## sodium chloride, Cl vacancy hopping, rock-salt, 1+ charge state
DFT (r2SCAN) results
hopping barrier ΔEm for the shortest site-to-site jump (3.97 Å): 0.81 eV

## ordered Si0.5Ge0.5, H hopping between interstitial positions, ordered zinc-blende, 1+ charge state
CCSD(T) embedded in RPA+ results
remark: The region's orbitals weren't clearly set apart from the rest in both structures, so the two regions may not be alike; The program warned of embedding_orbital_count_uncertain
three-dimensional diffusion barrier: 0.61 eV

## boron nitride, O hopping between interstitial positions, hexagonal, 2- charge state
hybrid DFT (HSE06) results
remark: this method missed its lab check
hopping barrier within the (0 0 1) plane: 0.34 eV

## La2O3 (space group P-3m1), Pt migration by the interstitial mechanism, hexagonal, charge 0
DFT (r2SCAN) results
barrier to migration along the (0 0 1) plane: 1.10 eV
upper-bound estimate of the three-dimensional migration energy barrier: 1.95 eV

## calcium ferrite-type CaAl2O4, O vacancy hopping, ion charge: -2, path: the easiest
HSE06 on a learned potential's paths results
barrier height for migration: 0.88 eV

## cubic indium phosphide (space group #216), diffusion of In-site Ca via In vacancies, zinc-blende, 4- charge state
hybrid DFT (HSE06) results
remark: The guest and the vacancy have formal charges of one sign, so they may repel, and be kept together only by the definition
three-dimensional migration energy: 1.82 eV
max. ETS over solute jumps: 0.29 eV

## GaN, Al migration by the interstitial mechanism, wurtzite, charge +1
DFT (r2SCAN) results
remark: this method missed its lab check
hopping barrier within the (0 0 1) plane: 1.52 eV

## tin dioxide, B hopping between interstitial positions, rutile, 3+ charge state
hybrid DFT (HSE06) results
remark: this method missed its lab check
migration energy along the [0 0 1] direction: 1.02 eV

## aluminum nitride, H hopping between interstitial positions, wurtzite, 1+ charge state
CCSD(T) embedded in RPA+ results
remark: this method missed its lab check
hopping barrier within the (0 0 1) plane: 0.90 eV

## orthorhombic Y3SbO7 (space group #63), Y vacancy hopping, ion charge: 3, path: the easiest
r²SCAN on a learned potential's paths results
barrier height for migration: 2.64 eV

## cubic gallium arsenide (space group #216), N hopping between interstitial positions, zinc-blende, 1- charge state
hybrid DFT (HSE06) results
three-dimensional migration energy: 1.73 eV

## cubic boron arsenide (space group #216), Mg hopping between interstitial positions, zinc-blende, 2+ charge state
DFT (r2SCAN) results
three-dimensional migration energy: 2.10 eV

## In2O3 (space group Ia-3), Zn migration by the interstitial mechanism, bixbyite, charge +2
hybrid DFT (HSE06) results
three-dimensional migration energy: 0.42 eV

## cubic aluminum arsenide (space group #216), diffusion of As-site Se via As vacancies, zinc-blende, 2- charge state
hybrid DFT (HSE06) results
three-dimensional migration energy: 2.74 eV
max. ETS over solute jumps: 2.39 eV

## CdTe, In migration by the interstitial mechanism, zinc-blende, charge +1
hybrid DFT (HSE06) results
remark: this method missed its lab check
three-dimensional diffusion barrier: 0.81 eV

## molybdenum disulfide, Zn hopping between interstitial positions, bulk 2H, 2+ charge state
DFT (r2SCAN) results
remark: this method missed its lab check
hopping barrier within the (0 0 1) plane: 0.49 eV

## hexagonal beryllium oxide (space group #186), Ru hopping between interstitial positions, wurtzite, 2+ charge state
hybrid DFT (HSE06) results
three-dimensional migration energy: 3.26 eV

## tetragonal SnBa4S5 (space group #79), Ba vacancy hopping, ion charge: 2, path: the easiest
HSE06 on a learned potential's paths results
barrier height for migration: 1.20 eV

## zinc-blende HgSe (space group F-43m), Se migration by the interstitial mechanism, path: the easiest
r²SCAN+rVV10 on a learned potential's paths results
barrier height for migration: 0.09 eV

## hcp Co (space group P63/mmc), Co migration by the vacancy mechanism, path: the easiest
r²SCAN on a learned potential's paths results
barrier height for migration: 0.67 eV

## hafnium oxide, Hf vacancy hopping, monoclinic, 4- charge state
RPA+ on r²SCAN's orbitals results
remark: not checked against measurements
hopping barrier ΔEm for the shortest site-to-site jump (3.31 Å): 2.28 eV

## germanium, vanadium hopping between interstitial positions, diamond-cubic, 1+ charge state, unpaired electrons: 4
DFT (r2SCAN) results
three-dimensional diffusion barrier: 0.66 eV